CO2 phase I was studied in diffusion Monte Carlo on cohesion (with LDA's fixed nodes, against r2SCAN+rVV10), where its correction by diffusion Monte Carlo to the cohesive energy equals -0.10 eV per atom.
YCuZnP2 [P3m1, trigonal] was studied in GW (G₀W₀@HSE06), where its quasiparticle weight at valence top equals 0.77 and its quasiparticle weight at conduction bottom equals 0.79.